Calculated properties

PBE predicts that Al₂Pt₃ (Pnma) has a unit cell volume (20 atoms) of 297.6 Å³. r²SCAN gives TaTiC (P3m1) a cell volume V (Z = 1) of 40.29 Å³ and a volume per atom of 13.43 Å³. PBEsol gives Ba₂O₆RuSc (Fm3̄m) a cell volume (40 atoms) of 533.4 Å³ and a volume per atom of 13.34 Å³. PBEsol predicts that MnP-type palladium monosilicide has a volume of the conventional unit cell (Z = 4) of 116.5 Å³. PBEsol predicts that La7RePt2 (Cmc21) has a volume of the unit cell of 1143 Å³ and a number of formula units Z of 4. r²SCAN predicts that GaMg₂Pd₅Si₂ (P4/mbm) has a conventional cell volume of 311.0 Å³ and a number of atoms in the cell of 20. HSE12s+SOC predicts that Ge₃PbSi₃Sn (Pm) has a conventional cell volume of 198.1 Å³ and a number of atoms in the cell of 8. BLYP+D3(BJ) gives AgAl₄Cu₃O₈ (R3̄m) a unit cell volume (hexagonal axes, 48 atoms) of 496.4 Å³. MACE-MPA-0 (machine-learned potential) gives Sc2Ag3 (I4/mmm) a unit-cell volume of 197.1 Å³ and a number of atoms in the cell of 10. PBEsol+D3(BJ) predicts that antimony telluride (R3̄m) has a unit-cell volume (hexagonal axes) of 445.1 Å³, a number of formula units Z of 3 and a volume per atom of 29.67 Å³. r²SCAN gives CsPb₂Pd (Cmcm) a cell volume V (Z = 4) of 531.5 Å³. EAM (force field) predicts that AlMo₂TaW₂ (I4/mmm) has a cell volume V of 396.4 Å³, a number of formula units Z of 4 and a volume per atom of 16.52 Å³. r2SCAN+rVV10 gives AgMg₃Sb₃ (R3̄m) a unit cell volume (hexagonal axes) of 3150 Å³ and a number of atoms in the cell of 126. PBE gives CuHgI₄Na (P222) a unit-cell volume (7 atoms) of 290.8 Å³. PBE gives Ba₂O₆SnTi (P4mm) a cell volume (10 atoms) of 140.9 Å³. PBEsol gives Mo₄NbTi (F4̄3m) a cell volume V of 398.3 Å³ and a number of formula units Z of 4.